Simulation summary

Ba3SrI8 in I4/mmm by r²SCAN → bulk elastic modulus 22 GPa
Pd₄Pt₄Al in I4/mmm by r²SCAN → bulk elastic modulus 224 GPa
GaAl₃P₃N in Amm2 by GGA-PBEsol → bulk elastic modulus 94 GPa
Ba2AgAu4Zn3 in P-4m2 by r²SCAN → bulk elastic modulus 66 GPa